## TlSnF7 in P21/c, 119Sn Mössbauer spectrum
DFT (r2SCAN) results
chemical isomer shift of tin relative to SnO₂ or CaSnO₃: -0.35 mm/s
QS(Sn): 0.12 mm/s
main component Vzz of the EFG tensor at Sn: -1.48 ×10²¹ V/m²
EFG asymmetry (Sn): 0.11

## C₁₂H₁₄CuN₄O₄ in #4
r2SCAN+rVV10 results
electron density-of-states effective mass: 15 m_0
conduction-band effective DOS at 300 K: 1.5e+21 cm^-3
energy of the next same-spin conduction band above the lowest conduction band: 0.00 eV
ΔE from CBM to opposite-spin CBM: 2.27 eV
effective hole mass in the layer plane: 42 m_0
valence-band density-of-states effective mass: 9.5 m_0

## MnTaS₄ in #10
r2SCAN+rVV10 results
incompressibility: 37 GPa

## Cr₄Ni in #69
DFT (r2SCAN) results
computed electronic band gap: 0.00 eV